| Crystal | Space group | System | Functional | Remark | Result |
|---|---|---|---|---|---|
| Sr2FeO2F2 | I4/mmm, tetragonal | - | WC | - | magnetization M 0.5 μB/atom |
| SrCa3O4 | Pm-3m | Sc substituting for Sr, 1 in 4 | HSE06 hybrid DFT | - | calculated largest eigenvalue gap in the neighborhood of the Fermi level 4.904 eV; calculated HOMO-LUMO energy gap ΔE_HL 0.000 eV |
| C10H12Cl2CuN4O2 | P-1, triclinic | - | r²SCAN+rVV10 shifted to the HSE06 gap | - | static index of refraction (electronic only) 1.91; electronic dielectric constant 3.63; refractive index at 589 nm 2.06; Δn (long-wavelength limit) 0.598; optical anisotropy Δn (589 nm) 0.803; absorption threshold for vertical transitions at α = 1 μm⁻¹ 2.52 eV |
| thorium nitride fluoride | R-3m, rhombohedral | T/K = 300 | r2SCAN meta-GGA | - | cutoff frequency for 50% of the phonon heat transport 59 cm⁻¹; cutoff frequency for 90% of the phonon heat transport 162 cm⁻¹ |
| SnNbF7 | P2_1/m, monoclinic | p-type carriers | HSE06 + SOC | - | maximum PF/τ at 300 K 16 ×10¹⁰ W/(m K² s); maximum PF/τ at 600 K 25 ×10¹⁰ W/(m K² s); maximum PF/τ at 900 K 28 ×10¹⁰ W/(m K² s) |
| Sc3AuAl3Sn2 | P-62m | - | r2SCAN meta-GGA | - | interband part of Im ε(ω) at a photon energy of 0.5 eV 27; interband part of Im ε(ω) at a photon energy of 0.75 eV 20; interband part of Im ε(ω) at a photon energy of 1 eV 25; interband part of Im ε(ω) at a photon energy of 1.25 eV 26; interband part of Im ε(ω) at a photon energy of 1.5 eV 27; interband part of Im ε(ω) at a photon energy of 2 eV 20 |
| C4H4N2NiO10V4 | Cmcm, orthorhombic | - | r²SCAN+rVV10 | - | magnetization M 0.2 μB/atom |
| Hf5Co4Pt | P4/mmm, tetragonal | - | r2SCAN meta-GGA | - | mean Bader basin volume V_Bader of Hf 14.0 Å^3; mean Bader basin volume V_Bader of Co 17.9 Å^3; mean Bader basin volume V_Bader of Pt 23.0 Å^3 |
| heidornite (Na2Ca3B5O8(SO4)2(OH)2Cl) | - | La dopant on a Ca site, crystallographic site 8f, atomic coordinates (0.09, 0.26, 0.6) | r²SCAN with HSE06 band edges | - | number of unpaired electrons (q = +1) 0.00; number of unpaired electrons (q = 0) 1; number of unpaired electrons (q = -1) 0.00 |
| CdIn4As4Se | R3m, rhombohedral | Cr dopant on an In site, 3a site at x = 0, y = 0, z = 0.4, growth conditions giving the lowest defect formation energy | r²SCAN+rVV10 with HSE06 band edges | - | formation energy ΔE_f with the Fermi level at the center of the bandgap 1.40 eV |
| Ta2W2Ru | I4/mmm, tetragonal | - | r2SCAN meta-GGA | - | mean imaginary dielectric constant ε₂ due to interband transitions at wavelengths of 800 to 2500 nm 40 |
| Rh2GaBi | P4/nmm | (001) surface, sites: 2 | RPA, on RPBE's structures | - | CO adsorption energy (RPA) -0.04 eV |
| BaVOF4 | Fdd2 | - | r²SCAN+U | - | main component V_zz of the EFG tensor at Ba 5.05 ×10²¹ V/m²; asymmetry parameter of the electric field gradient at Ba 0.54; absolute value of the nuclear quadrupole coupling constant of barium 28.8 MHz; highest nuclear quadrupole resonance frequency of barium 15.1 MHz; main component V_zz of the EFG tensor at V 5.64 ×10²¹ V/m²; asymmetry parameter of the electric field gradient at V 0.47 |
| Y2H4Se | R-3m, rhombohedral | - | r2SCAN meta-GGA | - | E above hull 0.0 meV/atom; cohesive energy of the solid 4.00 eV/atom; crystal density 4.92 g/cm³ |
| Pb4Hf3TiO12 | Pc, monoclinic | - | r2SCAN meta-GGA | - | high-frequency dielectric constant ε_∞ (r2SCAN) 5.63 |
| 1L-ZrS2 in contact with Mo(110) | - | - | r²SCAN+rVV10 with HSE06 band edges | the sheet didn't stay whole; this method failed a lab check: a barrier's change between two contacts, against spectra | Schottky barrier Φ_n 0.642 eV; Schottky barrier Φ_p 1.34 eV |